ZnAgAsO4 [Cmcm, orthorhombic]
functional: r²SCAN
unit cell volume (Z = 4): 340.1 Å³
volume per atom: 12.15 Å³